First-principles data

Calculations on AlNb5Sb2 (I4/mcm) with DFT (r2SCAN) yield a cell volume of 588.2 Å³, a number of formula units Z of 4 and a volume per atom of 18.38 Å³.
Calculations on WNb (Pm-3m) with PET-OMat-S (machine-learned potential) yield a cell volume of 34.24 Å³ and a number of formula units Z of 1.